r²SCAN+rVV10 run on Si0.89Ca0.11O1.216N0.45 glass (remark: a learned potential made the glass) finished: Cahill-Pohl minimum thermal conductivity at 300 K = 1.2 W/(m K), Cahill-Pohl minimum thermal conductivity at high temperature = 1.5 W/(m K), longitudinal speed of sound = 6.85 km/s, transverse speed of sound = 4.04 km/s
HSE06 + spin-orbit coupling run on K4ZnAs2 in R-3m, negative charge carriers (e⁻) finished: Seebeck coefficient at 900 K (doping 1e+18 per cm³) = -464 μV/K, Seebeck coefficient at 900 K (doping 1e+19 per cm³) = -270 μV/K, Seebeck coefficient at 900 K (doping 1e+20 per cm³) = -107 μV/K
r²SCAN run on Rh2ZnB2 in I4/mmm finished: interband ε2 (3 eV) = 18, interband ε2 (5 eV) = 10
r²SCAN+rVV10 run on Sr2ZnBiSb in Cmc21 finished: shear modulus = 21.0 GPa, Young's modulus = 52.9 GPa, Poisson ratio = 0.26, density = 5.82 g/cm³, hydrostatic bulk modulus = 35.0 GPa, universal anisotropy index = 0.89
LDA+SOC run on BaCuZn3 in Pm-3m finished: volume = 20.2 Å³/atom
r²SCAN + spin-orbit coupling run on AgInF4 in P21/c, electrons finished: Seebeck coefficient at 900 K (doping 1e+18 per cm³) = -535 μV/K, Seebeck coefficient at 900 K (doping 1e+19 per cm³) = -343 μV/K, Seebeck coefficient at 900 K (doping 1e+20 per cm³) = -160 μV/K
r²SCAN run on sarrabusite (Pb5Cu(SeO3)4Cl4) finished: sizes of spin moments (with spin-orbit coupling, Cu) = 0.68 μB
r²SCAN run on CuPtWO6 in Pc finished: elastic constant (C46) = -26.0 GPa
r²SCAN+rVV10 run on Cu9Sc5Se12 in Pm finished: net moment = 0.00 μB/atom
r²SCAN+rVV10 shifted to the HSE06 gap run on UBr2Cl2 in C2/m finished: onset of direct absorption at 1 per μm = 3.00 eV, calculated onset above band gap = 0.04 eV, onset of direct absorption at 10 per μm = 4.71 eV, direct absorption at 589 nm = 0.00 per μm, efficiency of an ideal solar cell 0.5 μm thick by direct absorption = 4.2 %
r²SCAN+rVV10 run on SrBi2O4 (100) (C2/m)/GeO2 (110) (P42/mnm) stack, coincidence cell 2 finished: work of separation = 0.742 J/m², shortest distance across = 1.79 Å, interface dipole = -2.88 eV
r²SCAN + spin-orbit coupling run on Cd2SeS in P3m1 finished: undoped Seebeck coefficient (600 K) = -747 μV/K, undoped Seebeck coefficient (900 K) = -504 μV/K
r²SCAN run on ScCr6Ge6 in Amm2 finished: mean Bader charge (Sc) = 1.57 e, mean Bader charge (Cr) = 0.49 e, mean Bader charge (Ge) = -0.75 e
r²SCAN run on Sc4MnZn3 in P4/mmm (remark: metallic, and in good metals electrons carry most of the heat) finished: bulk over shear modulus = 1.68, longitudinal sound speed = 5.37 km/s, transverse sound speed = 3.09 km/s, mean sound speed = 3.43 km/s, Debye temperature = 385 K, minimum lattice thermal conductivity = 0.91 W/(m K)
LDA+U run on MnGeI4 in C2/m finished: net moment = 0.83 μB/atom
r²SCAN run on tetragonal Mn2B in I4/mcm, (111) surface plane finished: surface energy = 2.75 J/m2
r²SCAN+rVV10 run on Cs2Cr2USe6 in C2/m finished: field gradient Vzz (Cs) = -15.2 ×10²¹ V/m², field gradient's asymmetry (Cs) = 0.10, quadrupole coupling size (Cs) = 1.26 MHz, highest NQR line (Cs) = 0.269 MHz, field gradient Vzz (Cr) = -0.68 ×10²¹ V/m², field gradient's asymmetry (Cr) = 0.19
PBEsol+SOC run on BaCe2ZnS5 in I4/mcm (remark: doubtful: the moment doesn't fit the electron count, so bands are partly filled on this k-mesh) finished: largest spin moment on one atom = 0.880 μB, largest orbital moment on one atom, in size = 0.752 μB
r²SCAN+U run on Sr2FeSbO6 in C2/m finished: distance to the next valence band of its spin = 0.18 eV
r²SCAN run on Pt2InSn in P-6m2 finished: unscreened plasma energy of free electrons = 7.37 eV, least unscreened plasma energy over polarisations = 5.40 eV, lowest plasmon = 12.48 eV, plasmonic quality −ε1/ε2 at 633 nm = 0.91, sunlight absorbed by an opaque piece = 34 %, daylight through a 10 nm film = 42 %
r²SCAN+U run on BaMgNiF7 in P21/c finished: effective density of valence states at 300 K = 6.9e+20 per cm³, distance to the next valence band of its spin = 0.00 eV, distance to the valence top of the other spin = 0.35 eV
PBEsol run on Co16Ga15Ni in Fm-3m finished: density of states within about 0.4 eV of the Fermi level = 0.660 states/eV per atom
r²SCAN run on TaV2P in Cmcm finished: energy of formation = -0.76 eV/atom
r²SCAN, harmonic run on LiN2 in R-3m finished: lowest optical phonon at Γ (negative if imaginary) by r2SCAN = 249 cm⁻¹, highest phonon at Γ without the LO shift by r2SCAN = 2038 cm⁻¹, lowest phonon among the waves that double the cell (negative if imaginary) by r2SCAN = 110 cm⁻¹, most imaginary phonon (negative, or 0 if there is none) by r2SCAN = 0 cm⁻¹, top of the phonon spectrum by r2SCAN = 2038 cm⁻¹, mean phonon frequency by r2SCAN = 476 cm⁻¹
PBEsol run on EuCuGe3 in I4mm (remark: without LO-TO splitting) finished: top optical phonon = 241 cm-1
r²SCAN+U + spin-orbit coupling run on YCo3O6 in C2/m, electrons finished: Seebeck coefficient at 300 K (doping 1e+18 per cm³) = -683 μV/K, Seebeck coefficient at 300 K (doping 1e+19 per cm³) = -485 μV/K, Seebeck coefficient at 300 K (doping 1e+20 per cm³) = -291 μV/K, Seebeck coefficient at 300 K (doping 1e+21 per cm³) = -125 μV/K
r²SCAN run on V2Ni9Zn in P4/mmm finished: field gradient Vzz (V) = 0.69 ×10²¹ V/m², field gradient's asymmetry (V) = 0.00, quadrupole coupling size (V) = 0.873 MHz, highest NQR line (V) = 0.187 MHz, field gradient Vzz (Zn) = 0.64 ×10²¹ V/m², field gradient's asymmetry (Zn) = 0.00
r²SCAN+D4 run on hexagonal GeSb4Te7 finished: calculated band gap = 0.36 eV; vs experiment: GeSb4Te7 (amorphous): optical gap = 0.5 eV (film, optical transmission)
r²SCAN run on K5InMo4O16 in C2/c finished: electron density of states mass = 5.3 m_e, effective density of conduction states at 300 K = 3.1e+20 per cm³, distance to the next conduction band = 0.14 eV, hole mass = 48 m_e, hole density of states mass = 20 m_e, effective density of valence states at 300 K = 2.2e+21 per cm³
r²SCAN run on Ca3Ir4Si4 in Immm finished: reflectance (450 nm) = 49 %, reflectance (550 nm) = 56 %, reflectance (633 nm) = 53 %, reflectance (650 nm) = 54 %
B3PW91 run on 1T-HfS2 in P-3m1, +1.5% (0001) biaxial strain, out-of-plane dimension fixed finished: calculated smallest direct gap = 3.157 eV
HSE06 + spin-orbit coupling run on alpha-Zn3(PO4)2, holes finished: highest power factor over relaxation time (300 K) = 7.4 ×10¹⁰ W/(m K² s), highest power factor over relaxation time (600 K) = 13 ×10¹⁰ W/(m K² s), highest power factor over relaxation time (900 K) = 16 ×10¹⁰ W/(m K² s)